First-principles data

BiIn3Te6 (P2_1/m) by r²SCAN → density 5.76 g/cm³, energy above competing phases 16 meV/atom, cohesive energy 2.70 eV/atom
Ga7P2Bi4Sb (R3m) by PET-MAD-S 1.6 (machine-learned potential) → volume 28.1 Å³ per atom
Rh4IrZn (Pmmm) by r²SCAN → nearest neighbours (Rh–Rh) 2.63 Å, nearest neighbours (Rh–Zn) 2.67 Å, nearest neighbours (Rh–Ir) 2.69 Å
TiSiO4 (I-4), -1.5% biaxial strain in the (001) plane by r²SCAN → volume 19.9 Å³ per atom
Y3RuO7 (C222_1), (011) facet, outermost layer O, subsurface 2 O, from the bulk band edges by r²SCAN → surface electron affinity 4.97 eV
SnI2O6F2 (P2_1), 2D sheet, number of layers: 1 by HSE06+D3 → surface ionization energy 8.26 eV
HgPbP14 (Pnma), vacant mercury site, at the allowed chemical potentials that minimize its formation energy by r²SCAN with HSE06 band edges (remark: further charges may be stable) → formation energy with Fermi level in mid gap 0.79 eV
alpha-SnO (P4/nmm), Na on Sn's site next to Y on Sn's site by r²SCAN → lowest energy found relative to the nearest pair (charge 0, 4.94 Å apart) 0.02 eV
BaCO3 (R3m) by r²SCAN → elastic constant (C11) 124 GPa, elastic constant (C12) 44.6 GPa, elastic constant (C13) 35.8 GPa, elastic constant (C33) 36.0 GPa, elastic constant (C44) 20.0 GPa, elastic constant (C14) -6.5 GPa
CdPbF6 (R-3) by SevenNet-0 (machine-learned potential) (remark: doubtful: it relaxed to a cell whose proportions differ from the given one's by over 8%) → lowest optical phonon at the zone centre (negative if imaginary) 84.70 cm⁻¹
Mg2CdZn3Te6 (P3m1) by PBEsol+D3 → volume 29.7 Å³ per atom
P3121 Se(10-10) on P-3m1 La2O2S(01-11) by r²SCAN+rVV10 with HSE06 band edges → valence offset (film less substrate) 0.63 eV, conduction offset (film less substrate) -1.87 eV
C5H7NO5S (P2_1/c) by r²SCAN+rVV10 → electron density of states mass 12 m_e, effective density of conduction states at 300 K 1.1e+21 per cm³, distance to the next conduction band 0.00 eV, hole mass 18 m_e, hole density of states mass 11 m_e, effective density of valence states at 300 K 9.1e+20 per cm³
In5GaAlN7 (R3m) by PBEsol → mean electron effective mass 0.11 electron masses
Y0.5Bi0.5InO3/Ba0.5Sr0.5TiO3 heterostructure, pseudomorphic on Ba0.5Sr0.5TiO3(001) by a dielectric-dependent hybrid+SOC (remark: this method failed a lab check: barrier for electrons) → electron barrier from the first layer into the second -1.476 eV
C16H6O8Zn2 (C2/c), (10-1) facet, outermost layer O, subsurface CO and H, from the bulk band edges by r²SCAN+rVV10 → surface electron affinity 5.09 eV
NbPd8Cu2 (C2/m) by r²SCAN → mean Bader charge (Nb) 1.59 e, mean Bader charge (Pd) -0.26 e, mean Bader charge (Cu) 0.25 e
Cu2SiSeS2 (Imm2), silicon antisite on the copper site by r²SCAN with HSE06 band edges (remark: further charges may be stable) → emission width at 300 K (hole capture at charge 0) 0.33 eV
Nb2Ru3Si2 (R3m), 99Ru Mössbauer resonance by r²SCAN → mean isomer shift against Ru metal -0.23 mm/s
cubic Ir(111)/cubic GaAs(111)B stack, lattice match 2 by r²SCAN+rVV10 (remark: this method failed a lab check: work of separation) → work of separation 2.69 J/m²
BaLaAgSe3 (Cmcm), (130) facet, outermost layer Ag, subsurface BaSe by r²SCAN+rVV10 → calculated gap at face 1.86 eV
orthorhombic Ru2Si(100)/rhombohedral Al2O3(0001) stack by r²SCAN+rVV10 → shortest distance across 1.84 Å, interface dipole 1.06 eV
AuHg4 (I4/m) by HSE06 → formation energy 0.09 eV per atom
yttrium scandate (R-3) by r²SCAN → electron density of states mass 5.5 m_e, effective density of conduction states at 300 K 3.2e+20 per cm³, distance to the next conduction band 0.02 eV, hole mass 3.3 m_e, hole density of states mass 15 m_e, effective density of valence states at 300 K 1.4e+21 per cm³